{"formula": "La₆GeAs₃S₂", "sg": "C2/m", "xc": "r2SCAN+rVV10", "small-sphere absorption in water over the 400–700 nm range [μm²/μm³]": 12, "small-sphere absorption in water over the 700–1350 nm range [μm²/μm³]": 8.7}
{"formula": "AlTaSc", "sg": "P4/nmm", "xc": "r2SCAN", "small-sphere absorption in water over the 400–700 nm range [μm²/μm³]": 19, "small-sphere absorption in water over the 700–1350 nm range [μm²/μm³]": 5.0}
{"formula": "IrNiLa", "sg": "C2/m", "xc": "r2SCAN", "small-sphere absorption in water over the 400–700 nm range [μm²/μm³]": 12, "small-sphere absorption in water over the 700–1350 nm range [μm²/μm³]": 3.7}
{"formula": "Cu₃PtTi₂", "sg": "Fddd", "xc": "r2SCAN", "small-sphere absorption in water over the 400–700 nm range [μm²/μm³]": 13, "small-sphere absorption in water over the 700–1350 nm range [μm²/μm³]": 5.4}